Ga₄PAs₂Sb [I-4]; PET-OMAD-S (machine-learned potential); unit cell volume 373.1 Å³; number of formula units Z 2
CBr3F [Pnma]; rVV10; conventional cell volume 502.0 Å³; number of formula units Z 4; volume per atom 25.10 Å³
TiZrSiGe [P2₁/m]; GGA-PBEsol; unit cell volume (8 atoms) 131.6 Å³
Nb₆C₅As [P-31m]; SevenNet-0 (machine-learned potential); volume of the conventional unit cell (12 atoms) 151.8 Å³